{"compound": "Al₆GaInP₄As₄", "space_group": "Imm2, No. 44", "method": "HSE06", "unit cell volume (32 atoms) [Å³]": 711.7, "volume per atom [Å³]": 22.24}
{"compound": "Rb2TlSbI6", "space_group": "P-1", "method": "r2SCAN+rVV10", "unit cell volume [Å³]": 459.3, "number of formula units Z": 1, "volume per atom [Å³]": 45.93}
{"compound": "Li₃NaTe₂", "space_group": "P-4m2, No. 115", "method": "r2SCAN", "unit cell volume [Å³]": 151.8, "number of formula units Z": 1}
{"compound": "Zn₂Ba₂KN₃", "space_group": "I4/mmm, No. 139", "method": "r2SCAN", "unit cell volume [Å³]": 351.0, "number of atoms in the cell": 16}
{"compound": "SnZnAu₂Sr", "space_group": "I-4m2, No. 119", "method": "PET-OMAD-S (machine-learned potential)", "unit cell volume [Å³]": 225.6, "number of formula units Z": 2}
{"compound": "LaPdCu2", "space_group": "Cmcm", "method": "r2SCAN+rVV10", "unit cell volume (Z = 4) [Å³]": 290.2, "volume per atom [Å³]": 18.14}
{"compound": "NiCuPd₈Fe", "space_group": "Cm, No. 8", "method": "PET-OMat-S (machine-learned potential)", "unit cell volume (22 atoms) [Å³]": 316.7, "volume per atom [Å³]": 14.40}
{"compound": "SiGe2", "space_group": "P-3m1", "method": "GFN1-xTB (tight binding)", "unit cell volume [Å³]": 141.2, "number of atoms in the cell": 6}